First-principles data

Q: What does r²SCAN + SOC give for Hg4TeS3 (space group #31) (remark: The undoped crystal's own electrons and holes change the coefficient by 10 μV/K or more up to 10¹⁹ per cm³ at 300 K, up to 10²⁰ at 600 K and up to 10²⁰ at 900 K, and the second set's often at heavier doping and lower temperature too. Those values, of which some even have their sign reversed, hang on the gap, and on giving electrons and holes the same relaxation time. r2SCAN usually makes a gap too narrow)?
A: The undoped thermopower S at 300 K with relaxation time inversely proportional to the DOS is -78 μV/K, the undoped thermopower S at 600 K with relaxation time inversely proportional to the DOS is -54 μV/K and the undoped thermopower S at 900 K with relaxation time inversely proportional to the DOS is -45 μV/K.

Task: estimate the r²SCAN + SOC result for CsCuZrSe3 (space group Cmcm) (remark: The undoped crystal's own electrons and holes change the coefficient by 10 μV/K or more up to 10¹⁹ per cm³ at 600 K and up to 10¹⁹ at 900 K, and the second set's often at heavier doping and lower temperature too. Those values hang on the gap, and on giving electrons and holes the same relaxation time. r2SCAN usually makes a gap too narrow. HSE06 gives these bands a gap of 0.95 eV).
Answer: undoped thermopower S at 300 K with relaxation time inversely proportional to the DOS 662 μV/K, undoped thermopower S at 600 K with relaxation time inversely proportional to the DOS 332 μV/K and undoped thermopower S at 900 K with relaxation time inversely proportional to the DOS 205 μV/K

Task: estimate the r²SCAN + SOC result for MgCd3Te4 (space group #121).
Answer: undoped thermopower S at 900 K with relaxation time inversely proportional to the DOS -793 μV/K

Q: What does r²SCAN + SOC give for sulvanite-type Cu3TaSe4 (space group P-43m)?
A: The undoped thermopower S at 900 K with relaxation time inversely proportional to the DOS is 310 μV/K.

Task: estimate the HSE06 + SOC result for Ti3GaC2 MAX phase.
Answer: undoped thermopower S at 300 K with relaxation time inversely proportional to the DOS 14 μV/K, undoped thermopower S at 600 K with relaxation time inversely proportional to the DOS 19 μV/K and undoped thermopower S at 900 K with relaxation time inversely proportional to the DOS 21 μV/K

Q: What does r²SCAN + SOC give for Cd4ZnSe5 (space group R3m) (remark: The undoped crystal's own electrons and holes change the coefficient by 10 μV/K or more up to 10¹⁸ per cm³ at 900 K, and the second set's often at heavier doping and lower temperature too. Those values hang on the gap, and on giving electrons and holes the same relaxation time. r2SCAN usually makes a gap too narrow. HSE06 gives these bands a gap of 1.45 eV)?
A: The undoped thermopower S at 600 K with relaxation time inversely proportional to the DOS is -829 μV/K and the undoped thermopower S at 900 K with relaxation time inversely proportional to the DOS is -548 μV/K.

Q: What does HSE06 + SOC give for HfGeTe4 (space group #36)?
A: The undoped thermopower S at 300 K with relaxation time inversely proportional to the DOS is 519 μV/K, the undoped thermopower S at 600 K with relaxation time inversely proportional to the DOS is 311 μV/K and the undoped thermopower S at 900 K with relaxation time inversely proportional to the DOS is 216 μV/K.

Task: estimate the HSE06 + SOC result for ZnInAlTe3Se (space group #1).
Answer: undoped thermopower S at 900 K with relaxation time inversely proportional to the DOS -100 μV/K

Q: What does r²SCAN + SOC give for CuRhO2 (space group #194) (remark: The undoped crystal's own electrons and holes change the coefficient by 10 μV/K or more up to 10¹⁹ per cm³ at 900 K, and the second set's often at heavier doping and lower temperature too. Those values, of which some even have their sign reversed, hang on the gap, and on giving electrons and holes the same relaxation time. r2SCAN usually makes a gap too narrow. HSE06 gives these bands a gap of 2.25 eV)?
A: The undoped thermopower S at 600 K with relaxation time inversely proportional to the DOS is -783 μV/K and the undoped thermopower S at 900 K with relaxation time inversely proportional to the DOS is -550 μV/K.

Q: What does r²SCAN + SOC give for HfZrSeS5 (space group #6) (remark: The undoped crystal's own electrons and holes change the coefficient by 10 μV/K or more up to 10¹⁸ per cm³ at 900 K, and the second set's often at heavier doping and lower temperature too. Those values hang on the gap, and on giving electrons and holes the same relaxation time. r2SCAN usually makes a gap too narrow. HSE06 gives these bands a gap of 1.76 eV)?
A: The undoped thermopower S at 600 K with relaxation time inversely proportional to the DOS is -484 μV/K and the undoped thermopower S at 900 K with relaxation time inversely proportional to the DOS is -395 μV/K.